Simulation summary

compound & symmetry & method & result \\
\hline
Zr₂AuN & #63 & r2SCAN & energy above the convex hull 0.0 meV/atom; cohesive energy E_c 6.22 eV/atom; N(E_F) 0.26 per eV per atom; bare Sommerfeld coefficient 2.44 mJ/(mol K²); density ρ 10.19 g/cm^3; SOC-corrected formation energy -1.341 eV/atom \\
ilmenite-type CuVO₃ & #148 & PBEsol, harmonic & PBEsol first phonon gap edge ratio (upper/lower, 1 if gapless) 1.04; PBEsol zero-point energy 64.6 meV/atom; harmonic lattice entropy at 298 K from PBEsol phonons 99.0 J/(mol K); ρc_v (PBEsol, harmonic, 298 K) 3.304 MJ/(m³·K) \\